{"compound": "Be2V(PO4)2", "space_group": "P-3c1", "method": "r2SCANh", "band gap calculated with the r2SCANh hybrid functional [eV]": 4.52, "difference between the direct and fundamental band gaps (r2SCANh) [eV]": 0.03}